Calculated properties

Crystal & Space group & Method & Minimum Zr–Zn interatomic distance [Å] & Minimum Zr–V interatomic distance [Å] \\
\hline
Zr2VZn & No. 123 & DFT (r2SCAN) & 2.90 & 2.92 \\